Formula & Symmetry & Functional & Result \\
\hline
Cd$_3$SeTe$_2$ & I$\bar{4}$m2, No. 119 & SG4 & volume 32.1 A^3/atom \\
YbBe$_2$Si$_2$ & P4/nmm, No. 129 & r²SCAN & formation energy -0.36 eV atom⁻¹ \\